Simulation summary

Task: estimate the HSE06 result for ZnSnCl<sub>6</sub> (P-3).
Answer: energy relative to the R-3 ordering -10.48 meV atom⁻¹